Within r2SCAN meta-GGA, Na3HPo in #221 is found to have a unit cell volume of 111.3 Å³, a number of formula units Z of 1 and a volume per atom of 22.26 Å³. Within DFT (PBEsol), Pt2AuCuPd4 in #139 is found to have a unit cell volume of 233.7 Å³ and a number of atoms in the cell of 16. Within r2SCAN+rVV10, K2CdSb2 in #12 is found to have a unit cell volume (20 atoms) of 657.8 Å³. Ba2Al7Sn in #115 was studied in DFT (PBEsol), where its unit cell volume (10 atoms) equals 238.4 Å³. InAt in #63 was studied in r2SCAN+rVV10, where its unit cell volume equals 302.6 Å³ and its number of atoms in the cell equals 8. ScCu4Al in #216 was studied in r2SCAN meta-GGA, where its unit cell volume (24 atoms) equals 327.4 Å³. GaAl3N2P2 in #156 was studied in DFT-LDA, where its unit cell volume equals 119.5 Å³, its number of atoms in the cell equals 8 and its volume per atom equals 14.93 Å³. Within r2SCAN meta-GGA, Ti3Pd3AlSi2 in #189 is found to have a unit cell volume of 135.4 Å³ and a number of formula units Z of 1. Al4TeSe2S in P3m1 was studied in PBEsol+D3(BJ), where its unit cell volume equals 191.9 Å³, its number of formula units Z equals 1 and its volume per atom equals 23.99 Å³. Within r2SCAN meta-GGA, AgMnSeF2 in P4/mmm is found to have a unit cell volume of 82.20 Å³ and a number of atoms in the cell of 5. TiRuCN in #160 was studied in revTPSS, where its unit cell volume (hexagonal axes) equals 120.0 Å³, its number of atoms in the cell equals 12 and its volume per atom equals 9.998 Å³. Within r2SCAN meta-GGA, SrPb5Te6 in #162 is found to have a unit cell volume (Z = 1) of 431.4 Å³.